Simulation summary

## W2CoIr3 (space group R-3m), on the lattice of Nb2CoIr3
PBEsol+DMFT results
electronic specific heat coefficient C_el/T: 32.886 mJ/(mol K²)

## VTa5Pt2 (space group P-4m2)
PBEsol+DMFT results
electronic specific heat coefficient C_el/T: 34.624 mJ/(mol K²)